Cs2ZnGeS4 (Fddd) was studied in r2SCAN+rVV10, where its ΔEf equals -1.12 eV/atom.
Within r2SCAN+U, a random substitutional alloy of Ba3MnVO8 (R-3m, no. 166) is found to have a ΔEf of -2.77 eV/atom.
Within HSE06, cadmium zirconium sulfide (CdZr3S) (Cmcm, no. 63) is found to have a ΔEf of -0.80 eV/atom.
Within MACE-MPA-0+D3(BJ) (machine-learned potential), aluminum niobium oxide (Al3NbO7) (Pnma, no. 62) is found to have a ΔEf of -2.79 eV/atom.
cesium rubidium aluminum bromide (CsRbAl2Br8) (R-3, no. 148) was studied in r2SCAN+rVV10, where its ΔEf equals -1.60 eV/atom.
Within r2SCAN, ruthenium niobium oxide (Ru2NbO6) (C2/m, no. 12) is found to have a ΔEf of -1.78 eV/atom.
cotunnite-type PbBr2 (Pnma) was studied in r2SCAN, where its ΔEf equals -1.06 eV/atom. In the lab, it shows a formation enthalpy of -277.4 kJ/mol (298 K).
the La-Mg-Cu-Al compound La2MgCu4Al3 (P-4m2, no. 115) was studied in r2SCAN, where its ΔEf equals -0.33 eV/atom.